formula, symmetry, system, functional, result, measured
CrAs2, Cmc21, -, PBEsol+DMFT, electronic heat capacity coefficient γ 4.266 mJ/(mol K²), -
Fe2Ni3Pd3, Pmmm, -, r²SCAN, energy above hull 41 meV/atom; cohesive energy 4.55 eV/atom; states at Fermi level 0.65 per eV per atom; unenhanced Sommerfeld coefficient 12.24 mJ/(mol K²); density 9.93 g/cm³, -
CaPt5, P6/mmm, -, r²SCAN, energy above hull 0.0 meV/atom; cohesive energy 5.67 eV/atom; states at Fermi level 0.52 per eV per atom; unenhanced Sommerfeld coefficient 7.38 mJ/(mol K²); density 15.5 g/cm³; formation energy with spin-orbit coupling -0.567 eV/atom, -
Y4CuAg3, P4/mmm, -, r²SCAN, energy above hull 8 meV/atom; cohesive energy 3.92 eV/atom; states at Fermi level 0.55 per eV per atom; unenhanced Sommerfeld coefficient 10.40 mJ/(mol K²); density 6.68 g/cm³, -
Mg2Pd2Au, Cmc2_1, -, r²SCAN, energy above hull 58 meV/atom; cohesive energy 3.60 eV/atom; states at Fermi level 0.26 per eV per atom; unenhanced Sommerfeld coefficient 3.05 mJ/(mol K²); density 9.35 g/cm³; formation energy with spin-orbit coupling -0.590 eV/atom, -
MnPd3In, C2/c, -, r²SCAN, energy above hull 45 meV/atom; cohesive energy 4.10 eV/atom; states at Fermi level 0.34 per eV per atom; unenhanced Sommerfeld coefficient 4.00 mJ/(mol K²); density 10.21 g/cm³, -
TaNiIr, C2/m, -, r²SCAN, energy above hull 41 meV/atom; cohesive energy 7.08 eV/atom; states at Fermi level 0.54 per eV per atom; unenhanced Sommerfeld coefficient 3.81 mJ/(mol K²); density 16.73 g/cm³; formation energy with spin-orbit coupling -0.517 eV/atom, -
NiPt, Amm2, +1% uniaxial deformation along [001], PBEsol+DMFT, electronic heat capacity coefficient γ 22.78 mJ/(mol K²), "unstrained Pt0.5Ni0.5 (alloy, disordered fcc, Fm-3m): Sommerfeld coefficient = 12.81 mJ/(mol K²) (polycrystal, disordered, low-temperature specific heat)"
Ti3NiS6, R-3, -1.5% uniaxial deformation along [1-100], PBEsol+DMFT, electronic heat capacity coefficient γ 12.42 mJ/(mol K²), unstrained Ni0.3333TiS2 (alloy): Sommerfeld coefficient = 10 mJ/(mol K²)
γ-titanium aluminide (TiAl), -, -, PBEsol+DMFT, electronic heat capacity coefficient γ 5.856 mJ/(mol K²), -
LaYCo2Bi4, P4/nmm, 2:2 superlattice, PBEsol+DMFT, electronic heat capacity coefficient γ 53.816 mJ/(mol K²), -
Nb2AgTe4, P3m1, -, PBEsol+DMFT, electronic heat capacity coefficient γ 11.508 mJ/(mol K²), -